Calculated properties

r2SCAN+rVV10 run on SbTe [Imm2] finished: shear modulus = 13.0 GPa, Young's modulus = 33.8 GPa, Poisson ratio = 0.30, density = 6.15 g/cm³, hydrostatic bulk modulus = 25.3 GPa, universal anisotropy index = 11
PBEsol run on Ti3TaMn4 [Pmmm] finished: theoretical band gap = 0.00 eV
r2SCAN+D3(BJ)-ATM run on Zn₃Cd₃S₂Se₄ [P3m1] finished: lowest optical phonon at the zone centre (negative if imaginary) = 23.96 cm⁻¹, mean electronic relative permittivity = 6.084, long-wavelength refractive index (mean over directions) = 2.467
r2SCAN run on AmFr₃F₈ [I4/mmm] finished: site moments (Am) = 3.83 μB
HSE06 run on PtCo₂Hf₅ [Fmmm] (remark: doubtful: it relaxed to a cell whose proportions differ from the given one's by over 8%) finished: density of states within about 0.4 eV of the Fermi level = 0.697 states/eV per atom
PBEsol run on Ag₂LaCaAs₂ [P3̄m1] finished: density of states within about 0.2 eV of the Fermi level = 0.378 states/eV per atom, shear modulus (Hill average) = 34.07 GPa, Young's modulus (Hill average) = 87.53 GPa, elastic constant C11 = 145.0 GPa, elastic constant C12 = 61.39 GPa, elastic constant C13 = 46.60 GPa
r2SCAN run on AlIr₂Mg₃Li₂ [P4̄m2] finished: volume = 15.1 Å³/atom
r2SCAN+rVV10 run on Tl3In2O5(OH)5 [Pm] finished: bulk modulus = 121 GPa